At the r2SCAN level, the (001) surface plane of MnFeAl [P4/nmm] (remark: on the Fe side of (001), next to Fe) shows an energy barrier for dissociating gaseous N₂ on the surface (r²SCAN) of 0.75 eV.